[r²SCAN] AgHfO(PO4) [C2/c]: mean phonon frequency (Ag) = 79 cm-1, mean phonon frequency (Hf) = 151 cm-1, mean phonon frequency (P) = 639 cm-1, mean phonon frequency (O) = 485 cm-1